DFT results

According to r²SCAN with HSE06 band edges, a vacancy on the Ge sublattice (VGe) in orthorhombic GeN₂Zn (remark: further charges may be stable) has a transition level above valence band (+4/+3) of 0.43 eV, a transition level below conduction band (+4/+3) of 2.82 eV, a transition level above valence band (+3/+2) of 0.57 eV, a transition level below conduction band (+3/+2) of 2.68 eV, a transition level above valence band (+2/+1) of 1.23 eV and a transition level below conduction band (+2/+1) of 2.02 eV. At the r²SCAN with spin–orbit coupling level, holes in Mg2ZnMoO6 (R3) shows a highest power factor over relaxation time (300 K) of 20 ×10¹⁰ W/(m K² s), a highest power factor over relaxation time (600 K) of 40 ×10¹⁰ W/(m K² s) and a highest power factor over relaxation time (900 K) of 49 ×10¹⁰ W/(m K² s). At the MACE-MPA-0 (machine-learned potential) level, VMoTaO₆ (vanadium molybdenum tantalum oxide) (P-42₁m, No. 113) (remark: doubtful: it relaxed to a cell whose proportions differ from the given one's by over 8%) shows a lowest optical phonon at the zone centre (negative if imaginary) of 81.44 cm⁻¹. At the r²SCAN level, the (100) facet of La-Ni-In compound La₂Ni₂In (P4/mbm, No. 127) (La termination above Ni) shows a work function of 2.53 eV. At the r²SCAN+U+rVV10 level, Cl₁₀Cs₃NW₂ (I4/mmm, No. 139) shows an energy above hull of 52 meV/atom and a density of 3.92 g/cm³. At the r²SCAN+rVV10 level, LaCuTe2 (P21/c) shows a quadrupole coupling size (Cu) of 5.82 MHz and a highest NQR line (Cu) of 3.00 MHz. According to GGA-PBEsol, Ba₆HfZr₃O₁₄ (barium hafnium zirconium oxide) (Amm2, No. 38) has a formation energy of -3.33 eV/atom. According to r²SCAN, Ca2RuNbO6 (P21/m) has a density of 5.22 g/cm³. At the r²SCAN level, the Ba-Cu-Au-Ga compound Ba₂CuAu₄Ga₃ (P-4m2, No. 115) shows a field gradient Vzz (Ba) of 1.89 ×10²¹ V/m², a field gradient's asymmetry (Ba) of 0.83, a quadrupole coupling size (Ba) of 10.8 MHz, a highest NQR line (Ba) of 5.98 MHz, a field gradient Vzz (Cu) of 2.68 ×10²¹ V/m² and a field gradient's asymmetry (Cu) of 0.00. According to r²SCAN+rVV10, amorphous La42Ta31Ge27 oxide (remark: a learned potential made the glass; this method failed its lab check; its conductivities tend to be low) has a Allen-Feldman thermal conductivity at 300 K of 0.633 W/(m K) and a thermal diffusivity at 300 K of 0.290 mm²/s. At the SCAN level, rhombohedral Cl₃CsGe (R3m, No. 160) shows a formation energy of -1.55 eV/atom. At the r²SCAN level, Mg2Er on Ge(110) shows an interface energy of -1.26 J/m². At the r²SCAN level, the Zr-Zn-Ga compound Zr₃Zn₃Ga₂ (Cmcm, No. 63) shows a plasma frequency of 2.74 eV, a rms Fermi velocity of 3.05 ×10⁵ m/s, a resistivity times mean free path of 22.0 ×10⁻¹⁶ Ω m², a lowest plasma frequency of 2.65 eV, a highest plasma frequency of 2.80 eV and a resistivity times mean free path along best axis of 21.1 ×10⁻¹⁶ Ω m². According to r²SCAN, Mo₆FeRh₃N₂ (molybdenum iron rhodium nitride) (P2₁, No. 4) has a magnetisation of 0.29 T and a spin polarisation at Fermi level of -5 %. At the TM level, CeSeF (P63/mmc) shows a net magnetic moment of 0.33 μB/atom. According to r²SCAN with spin–orbit coupling, MnNi5Te (P4/mmm) has a spin magnetisation of 0.76 T.